{"formula": "Sc4SnO", "sg": "C2/c", "xc": "r2SCAN", "unscreened Drude plasma energy [eV]": 1.01, "lowest of the three principal unscreened plasma energies [eV]": 0.79, "lowest plasmon energy [eV]": 9.59, "solar energy absorption of an opaque layer [%]": 48, "VLT (10 nm film) [%]": 32, "spectral width of the indefinite-permittivity range [eV]": 0.00}